Simulation summary

compound	space group	functional	density of electronic states at εF [per eV per atom]
MgNb4Ir5	P4/mmm	r2SCAN	0.75